{"compound": "ScY3Si2C", "space_group": "Immm", "method": "r2SCAN", "G-modulus [GPa]": 62.4, "Young's modulus E [GPa]": 151, "ν": 0.21, "volumetric mass density [g/cm^3]": 4.08, "bulk modulus B [GPa]": 87.1, "universal elastic anisotropy (AU)": 0.28}
{"compound": "Ag2B2SeS3", "space_group": "C2", "system": "free carriers (electrons)", "method": "HSE06 with spin–orbit coupling", "thermopower S with 1e+18 carriers/cm³ at 900 K [μV K⁻¹]": -521, "thermopower S with 1e+19 carriers/cm³ at 900 K [μV K⁻¹]": -325, "thermopower S with 1e+20 carriers/cm³ at 900 K [μV K⁻¹]": -157}
{"compound": "NpCm2O6", "space_group": "P-3m1", "method": "r2SCAN+U", "magnitude of the spin contribution to the neptunium magnetic moment in the presence of SOC [μ_B]": 1.72, "size of the spin moment μS per curium atom with spin-orbit interaction included [μ_B]": 5.95, "net spin moment with SOC [μB per formula unit]": 14.56}
{"compound": "Cu6SrAs4", "space_group": "I4/mmm", "method": "r2SCAN", "main component Vzz of the EFG tensor at Sr [×10²¹ V/m²]": 0.37, "Sr quadrupolar asymmetry parameter ηQ": 0.00, "Sr quadrupolar coupling magnitude [MHz]": 2.73, "highest-frequency Sr NQR line [MHz]": 0.454}
{"compound": "W3Y2Si4", "space_group": "P2_1/c", "method": "r2SCAN", "Y 4d partial density of states at the Fermi level per eV per Y atom": 0.20, "W 5d partial density of states at the Fermi level per eV per W atom": 0.52, "Si 3p partial density of states at the Fermi level per eV per Si atom": 0.067}
{"compound": "Ag2GeSeTe2", "space_group": "Cmc2_1", "method": "r2SCAN", "formation energy from the elements [eV/atom]": -0.1}
{"compound": "GaZnTiMg", "space_group": "Pmmm", "method": "HSE06", "electronic DOS in a window of about ±0.2 eV centered on the Fermi energy [states/eV per atom]": 0.312, "Fermi velocity averaged over the Fermi surface [10⁵ m/s]": 6.317}
{"compound": "AlZn4Y5", "space_group": "P4/mmm", "system": "(100) facet, 5 Y termination above Zn4Al and, on the other side, Zn4Al termination above 5 Y", "method": "r2SCAN", "mean specific surface energy [J m-2]": 1.41, "tensile surface stress averaged over both faces and all in-plane directions [N/m]": 0.9}
{"compound": "NaCrS2O8", "space_group": "C2/m", "method": "HSE06", "calculated VBM–CBM gap [eV]": 4.9}
{"compound": "ZnCuAgSiTe4", "space_group": "I-4", "system": "V_Te", "method": "DD-RSH-CAM", "E(0/−) - E_VBM [eV]": 1.06, "E_CBM - E(0/−) [eV]": 0.10, "E(−/2−) - E_VBM [eV]": 1.07, "E_CBM - E(−/2−) [eV]": 0.09}
{"compound": "AuLa2C2", "space_group": "C2/c", "method": "r2SCAN", "formation energy from the elements [eV/atom]": -0.5}
{"compound": "Sn2NiLa", "space_group": "Cmcm", "system": "under biaxial strain of +1.6% in the (001) plane, other dimensions fixed", "method": "PBEsol", "electronic DOS in a window of about ±0.2 eV centered on the Fermi energy [states/eV per atom]": 0.485, "E(ε) − E(0) [meV/atom]": 6.590, "mean in-plane stress (negative in compression) [GPa]": 2.828}
{"compound": "FrAgS", "space_group": "Cmcm", "method": "r2SCAN+rVV10", "m*h,a [m₀]": 0.77, "hole effective mass along c [m₀]": 0.96, "hole effective mass along the b axis [m₀]": 5.9}
{"compound": "La2Zr2O7 (110)/AgInTe2 (110) junction", "method": "r2SCAN+rVV10 with HSE06 band edges", "VBO (La2Zr2O7 − AgInTe2) [eV]": -2.51, "CBO (La2Zr2O7 − AgInTe2) [eV]": 2.24}
{"compound": "CaLi4P2", "space_group": "R-3m", "method": "r2SCAN", "⟨V_Bader⟩(Li) [Å^3]": 3.7, "⟨V_Bader⟩(Ca) [Å^3]": 14.4, "⟨V_Bader⟩(P) [Å^3]": 43.5}
{"compound": "alpha-cesium chloride", "system": "at the r2SCAN+rVV10 geometry", "method": "G0W0 and the Bethe-Salpeter equation, for the lowest exciton, which may be dark or indirect", "calculated optical gap E_opt [eV]": 7.60, "experimental value": "band gap = 8.2 eV"}
{"compound": "Cd (10-10)–WSi2N4 monolayer interface", "method": "r2SCAN+rVV10 with HSE06 band edges", "remark": "this method failed a lab check: a barrier's change between two contacts, against spectra", "barrier height ΦBn [eV]": 0.958, "barrier height ΦBp [eV]": 1.736}
{"compound": "C16H20CuN14", "space_group": "P-1", "method": "r2SCAN+rVV10", "elastic tensor component C11 [GPa]": 31.6, "elastic tensor component C12 [GPa]": 14.1, "elastic tensor component C13 [GPa]": 9.9, "elastic tensor component C22 [GPa]": 26.0, "elastic tensor component C23 [GPa]": 11.1, "elastic tensor component C33 [GPa]": 67.0}
{"compound": "Au2YLa", "space_group": "P4/mmm", "method": "r2SCAN", "La 5d partial density of states at the Fermi level per eV per La atom": 1.07, "La 4f partial density of states at the Fermi level per eV per La atom": 0.11, "Y 4d partial density of states at the Fermi level per eV per Y atom": 0.65, "Au 5d partial density of states at the Fermi level per eV per Au atom": 0.075}
{"compound": "AcRbSiO4", "space_group": "P2_1/m", "method": "r2SCAN", "main component Vzz of the EFG tensor at Si [×10²¹ V/m²]": -1.94, "Si quadrupolar asymmetry parameter ηQ": 0.40}
{"compound": "TiZrHfSi4SbSe", "space_group": "Amm2", "system": "(001) facet", "method": "PET-MAD", "MLIP molecular adsorption energy of H2O (MLIP-relaxed structures) [eV]": -0.40}
{"compound": "AgPd6Ba2B", "space_group": "R-3m", "method": "r2SCAN", "elastic tensor component C11 [GPa]": 123, "elastic tensor component C12 [GPa]": 61.1, "elastic tensor component C13 [GPa]": 64.1, "elastic tensor component C33 [GPa]": 116, "elastic tensor component C44 [GPa]": 32.1, "elastic tensor component C14 [GPa]": -10.4}
{"compound": "NaInCr2O8·2H2O", "space_group": "C2/m", "system": "positive charge carriers (holes)", "method": "r2SCAN with spin–orbit coupling", "(PF/τ)_max (300 K) [×10¹⁰ W/(m K² s)]": 13, "(PF/τ)_max (600 K) [×10¹⁰ W/(m K² s)]": 25, "(PF/τ)_max (900 K) [×10¹⁰ W/(m K² s)]": 29}
{"compound": "Zn2Be6Fe5", "space_group": "R-3m", "method": "PBEsol", "formation energy from the elements [eV/atom]": -0.1}
{"compound": "Nb6Cr2Sn", "space_group": "Imm2", "system": "-1.5% biaxial strain in the (001) plane", "method": "PET-MAD-S 1.6 (machine-learned potential)", "average volume per atom [Å³/atom]": 17}
{"compound": "BiInO3 (010)/cubic CdS (110) junction", "method": "r2SCAN+rVV10 with HSE06 band edges", "VBO (BiInO3 − CdS) [eV]": -0.359}
{"compound": "ZnAg2SrF8", "space_group": "P-1", "method": "HSE06", "highest Ag on-site moment magnitude within atom-centered spheres [μ_B]": 0.62}
{"compound": "wolframite indium niobate", "system": "V_O×, at (0.29, 0.4, 0.06), Wyckoff 4g, in the O-rich regime", "method": "r2SCAN", "defect formation energy without geometry optimisation [eV]": 5.56, "change in net magnetic moment [μ_B]": 0.0}
{"compound": "zirconium selenite (Zr(SeO3)2)", "space_group": "P-3m1", "method": "HSE06", "calculated monolayer energy gap [eV]": 5.65}
{"compound": "ZrTaIr6", "space_group": "P4/mmm", "method": "WC", "electronic DOS in a window of about ±0.2 eV centered on the Fermi energy [states/eV per atom]": 0.504}
{"compound": "La5PSe4", "space_group": "I4/mmm", "method": "r2SCAN", "calculated VBM–CBM gap [eV]": 0.0}
{"compound": "GeSi3", "space_group": "P-4m2", "system": "Ge vacancy", "method": "r2SCAN with HSE06 band edges", "unpaired electron number in the q = 0 state": 0.00, "unpaired electron number in the q = -1 state": 1}